1. orthorhombic BaZn₅ (Cmcm, No. 63): r2SCAN plasma frequency 3.9 eV, rms electron speed at E_F 0.57 ×10⁶ m/s, total density of states at E_F (spin up + spin down) 0.36 per eV per atom, λ_e-ph 0.45, transport e-ph coupling strength (λ_tr) 0.44, energy below which phonons contribute 50% of the transport coupling constant λ_tr 12 meV
2. cubic HfN₈Ti₇ (Fm-3m, No. 225): r2SCAN plasma frequency 7.0 eV, rms electron speed at E_F 0.67 ×10⁶ m/s, total density of states at E_F (spin up + spin down) 0.41 per eV per atom, λ_e-ph 0.81, transport e-ph coupling strength (λ_tr) 1.05, energy below which phonons contribute 50% of the transport coupling constant λ_tr 27 meV